Calculated properties

Crystal	Symmetry	Functional	Remark	Result
SnSb2Te4	R-3m	rev-vdW-DF2	-	cell volume V (hexagonal axes) 685.4 Å³; number of atoms in the cell 21; volume per atom 32.64 Å³
platinum sulfide Pt3S2	I2_13	r²SCAN+rVV10	-	unit cell volume (20 atoms) 466.0 Å³; volume per atom 23.30 Å³
sodium nickel cobalt oxide NaNiCoO4	C2/m	r²SCAN+U+rVV10	-	unit cell volume (Z = 8) 585.2 Å³; volume per atom 10.45 Å³
Nb-Ir-Pd compound Nb5Ir4Pd	P4/mmm	PET-OMAD-S (machine-learned potential)	-	unit cell volume (Z = 1) 156.2 Å³; volume per atom 15.62 Å³
thallium protactinium uranium sulfide Tl3PaU3S8	R-3m	r²SCAN+rVV10	-	conventional cell volume (hexagonal axes) 1289 Å³; number of atoms in the cell 45; volume per atom 28.64 Å³
CuCAsS	R3m	mBEEF	-	conventional cell volume (hexagonal axes, 12 atoms) 253.8 Å³
MgCu2O3	Pmmn	AM05+U	-	cell volume 118.2 Å³; number of atoms in the cell 12; volume per atom 9.854 Å³
Ca-Ru-Ga compound Ca2RuGa3	R-3m	PET-OMat-S (machine-learned potential)	-	volume of the unit cell (hexagonal axes) 349.9 Å³; number of formula units Z 3; volume per atom 19.44 Å³
GaAl2N3	P63mc	PET-OMat-S (machine-learned potential)	-	volume of the unit cell 132.0 Å³; number of atoms in the cell 12; volume per atom 11.00 Å³
BGSe (BaGa4Se7)	Pc	r²SCAN+rVV10	-	unit-cell volume 628.6 Å³; number of formula units Z 2
Sc-Zn-Pb compound Sc2ZnPb	P4/mmm	PET-OMAD-S (machine-learned potential)	-	cell volume (Z = 1) 82.64 Å³
In2PAs	R-3m	DFT-PBEsol	-	volume of the conventional unit cell (hexagonal axes) 648.6 Å³; number of formula units Z 6; volume per atom 27.02 Å³
platinum copper germanide Pt3CuGe6	R-3m	MACE-MPA-0 (machine-learned potential)	-	cell volume (hexagonal axes) 540.3 Å³; number of atoms in the cell 30; volume per atom 18.01 Å³
galena (PbS)	Fm-3m	DFT (LDA)	-	conventional cell volume (8 atoms) 195.7 Å³
AlB2-type zirconium boride	-	PBE+SOC	-	unit cell volume (Z = 1) 30.86 Å³
2H-elemental silicon	-	DFT-PBEsol	-	unit-cell volume (4 atoms) 80.13 Å³
C2H3P	Cmc2_1	r²SCAN+D3(BJ)	doubtful: two programs disagree under rVV10	cell volume V 317.1 Å³; number of atoms in the cell 24
Ti3TaO7	C2221	DFT (r2SCAN)	doubtful	conventional cell volume (44 atoms) 469.4 Å³
Pt-Pd-Mg-Cd compound Pt4Pd4MgCd	C2/m	DFT (r2SCAN)	-	unit cell volume 310.1 Å³; number of atoms in the cell 20
lithium thallium sulfide LiTlS2	R-3m	r²SCANh	-	cell volume (hexagonal axes, Z = 3) 237.1 Å³
TiV3	Cmcm	r²SCAN+rVV10	-	conventional cell volume 225.8 Å³; number of atoms in the cell 16
W-Mo compound WMo2	P4/mmm	DFT-PBEsol	-	unit-cell volume 92.69 Å³; number of atoms in the cell 6
copper gold zinc germanide CuAu4Zn2Ge	R-3m	DFT (r2SCAN)	-	unit cell volume (hexagonal axes) 385.0 Å³; number of atoms in the cell 24
Al4TeSe2S	P3m1	PBE+D3(BJ)	-	unit cell volume (16 atoms) 401.3 Å³